Calculated properties

Q: What does DFT-HSE06 give for an arsenic dopant on a silicon site (AsSi) in coesite (silicon(IV) oxide) (Wyckoff site 8f, x = 0.22, y = 0.41, z = 0.46) (remark: further charges may be stable)?
A: The (-1/+1) transition level above the valence band is 4.33 eV and the (-1/+1) transition level below the conduction band is 3.38 eV.

Q: What does DFT (LDA) give for TiCoGe (P-62m) (+3.6% biaxial strain in the (0001) plane)?
A: The volume per atom is 13.2 Å³ per atom.

Q: What does DFT-r2SCAN give for Mn5Si3 (I4/mcm, tetragonal)?
A: The average Bader volume of Mn is 11.5 Å3 and the average Bader volume of Si is 15.1 Å3.

Q: What does r²SCAN+rVV10 give for Fm-3m Li3Sb(100) on P42/mnm ZnSb2O6(100)?
A: The separation work is 1.94 J/m² and the d_min (film–substrate) is 1.81 Å.

Q: What does DFT-PBEsol give for Rb2SrSnPbSe4 (Cm, monoclinic)?
A: The enthalpy of formation is -1.05 eV/atom.

Task: estimate the r²SCAN+U shifted to the HSE06 gap result for Y2MnSbO7 (Imma).
Answer: n_a(589 nm) 2.16, refractive index along the b axis at 589 nm 2.02 and refractive index for 589 nm light polarised parallel to the c-axis 2.06

Q: What does r²SCAN+rVV10 give for TlPbIn2Br6 (R3, rhombohedral)?
A: The enthalpy of formation is -0.83 eV/atom.

Q: What does DFT-r2SCAN give for Y5Pd4Ga (P4/mmm, tetragonal)?
A: The average Bader volume of Y is 15.8 Å3, the average Bader volume of Pd is 27.5 Å3 and the average Bader volume of Ga is 28.0 Å3.

As measured, Ni3B (Pnma) has a formation enthalpy of -88.9 kJ/mol (orthorhombic, 298 K).
Task: estimate the DFT-r2SCAN result for trinickel boride (Pnma, orthorhombic).
Answer: enthalpy of formation -0.24 eV/atom

Task: estimate the DFT-r2SCAN result for Ag5CuSe4 (Immm, orthorhombic).
Answer: imaginary dielectric function ε_2 (interband only) at 0.5 eV 12, imaginary dielectric function ε_2 (interband only) at 0.75 eV 9.3, imaginary dielectric function ε_2 (interband only) at 1 eV 8.8, imaginary dielectric function ε_2 (interband only) at 1.25 eV 5.4, imaginary dielectric function ε_2 (interband only) at 1.5 eV 2.6 and imaginary dielectric function ε_2 (interband only) at 2 eV 3.5

Task: estimate the r²SCAN+rVV10 result for BaMg2Sb2 (P-3m1, trigonal) (at 600 kelvin).
Answer: lattice thermal conductivity κ_L in the a direction 3.4 W m-1 K-1, lattice contribution to the b-axis thermal conductivity 3.4 W m-1 K-1 and lattice part of the thermal conductivity along c 3.2 W m-1 K-1

Task: estimate the PET-MAD-S 1.6 (machine-learned potential) result for Zr2Se (P63/mmc, hexagonal) (ε_biax = +1% in the (11-20) plane).
Answer: strain energy E_s 2.153 meV/atom and ⟨σ_∥⟩ (tension positive) 1.560 GPa

Q: What does DFT-r2SCAN give for Ta2RuNi5 (Cmmm, orthorhombic)?
A: The bulk modulus B_0 is 250 GPa.

Task: estimate the DFT-r2SCAN result for LaAgNb2O7 (I-4m2, tetragonal).
Answer: most intense Raman peak 899 cm-1, percentage share of the strongest Raman line in the spectrum's area 31, Raman efficiency of the strongest peak 950 ×10⁻⁹ per cm per sr, total Raman scattering efficiency 3000 ×10⁻⁹ per cm per sr and average high-frequency dielectric constant ε_∞ 4.73

Task: estimate the DFT-PBEsol result for Ru4PtAl5 (P4/mmm, tetragonal) (remark: without LO-TO splitting).
Answer: maximum zone-center phonon frequency (no LO-TO splitting) 359 cm-1

Task: estimate the DFT-r2SCAN result for the Hg3FeS4 (010) surface (Pmm2, orthorhombic).
Answer: E_surf 0.27 J/m²

Task: estimate the PBE0 result for N on O's site next to interstitial H in cubic Sc2O3 (Ia-3).
Answer: E_bind ((N_O–H_i)⁺³ from N_O⁺² + H_i⁺¹, positive = bound) -0.30 eV, E_bind ((N_O–H_i)⁰ from N_O⁻¹ + H_i⁺¹, positive = bound) 1.57 eV and E_bind ((N_O–H_i)⁻² from N_O⁻¹ + H_i⁻¹, positive = bound) -0.19 eV

Task: estimate the r²SCAN+rVV10 result for trigonal Ta2C(01-11) deposited on cubic ScNiSb(110).
Answer: d_min (film–substrate) 1.93 Å and interfacial dipole 0.57 eV

Task: estimate the DFT-r2SCAN result for a neutral scandium-site vacancy (VSc) in CsCl-type ScAl (Sc-rich conditions).
Answer: E_f (unrelaxed) 1.88 eV and change in total magnetization 0.0 μB

Task: estimate the DFT-r2SCAN result for Sr2CuAg (P4/mmm, tetragonal).
Answer: volume per atom 28.0 Å³ per atom

Task: estimate the r²SCAN+rVV10 result for Ag2AuSnTe4 (I-42m, tetragonal).
Answer: imaginary dielectric function ε_2 (interband only) at 0.5 eV 7.6, imaginary dielectric function ε_2 (interband only) at 0.75 eV 11, imaginary dielectric function ε_2 (interband only) at 1 eV 6.8, imaginary dielectric function ε_2 (interband only) at 1.25 eV 8.1, imaginary dielectric function ε_2 (interband only) at 1.5 eV 8.4 and imaginary dielectric function ε_2 (interband only) at 2 eV 5.0

Q: What does r²SCAN with HSE06 band edges give for a hydrogen interstitial (H_i) in AgGeSiP3 (Cm, monoclinic) (in the growth limit that most favours this defect) (remark: further charges may be stable)?
A: The formation energy in the +1 charge state with the Fermi level at the valence band maximum is 1.25 eV and the formation energy in the -1 charge state with the Fermi level at the valence band maximum is 1.65 eV.

Q: What does r²SCAN+U give for UV3O10 (P-1, triclinic)?
A: The occupation n_2p per O atom is 4.6 and the occupied O 2p band center relative to the valence band maximum is -3.74 eV.

Task: estimate the DFT-r2SCAN result for YCuSnSe2S (Cmcm, orthorhombic).
Answer: electric field gradient (EFG) V_zz at tin nuclei -4.24 ×10²¹ V/m², η of the EFG at Sn 0.15, electric field gradient (EFG) V_zz at selenium nuclei -4.16 ×10²¹ V/m², η of the EFG at Se 0.94, electric field gradient (EFG) V_zz at sulfur nuclei -6.14 ×10²¹ V/m² and η of the EFG at S 0.62

Task: estimate the DFT-r2SCAN result for Au5Zn (P-62m, hexagonal) (-0.5% axial strain in the [0001] direction).
Answer: DOS within ~0.2 eV of E_F 0.263 states/eV per atom, strain energy E_s 0.166 meV/atom and uniaxial stress σ (positive in tension) -0.283 GPa

Q: What does r²SCAN+rVV10 give for Ga15P5Se11 (Cm, monoclinic)?
A: The magnetic moment is 0.00 μB per atom.

Task: estimate the DFT-PBEsol result for a neutral indium-site vacancy (VIn) in Ca3Mg3In2 (P-62m, hexagonal) (24 atoms/cell).
Answer: DOS within ~0.4 eV of E_F 0.727 states/eV per atom

Task: estimate the DFT-r2SCAN result for Rb4MgF6 (R-3c).
Answer: ⟨q_Bader⟩(Rb) 0.89 e, ⟨q_Bader⟩(Mg) 1.78 e and ⟨q_Bader⟩(F) -0.89 e

Q: What does DFT-HSE06 give for LaPtGaSi (Cmcm, orthorhombic)?
A: The volume per atom is 20.4 Å³ per atom.

Task: estimate the DFT-r2SCAN result for SrCa2Pd2 (C2/c, monoclinic).
Answer: resistivity–mean free path product along the worst axis 39.7 ×10⁻¹⁶ Ω m²

Q: What does r²SCAN+U+rVV10 give for NaYCoCl6 (P-31c)?
A: The occupation n_4d per Y atom is 1.6, the occupation n_3d per Co atom is 7.2, the occupied Co 3d band center relative to the valence band maximum is -2.61 eV, the occupation n_3p per Cl atom is 5.5 and the occupied Cl 3p band center relative to the valence band maximum is -1.51 eV.

Task: estimate the r²SCAN+rVV10 result for CaLa2Se4 (I-42d).
Answer: E above hull 6 meV/atom, cohesive energy 5.41 eV/atom and crystallographic density D_x 5.75 g cm⁻³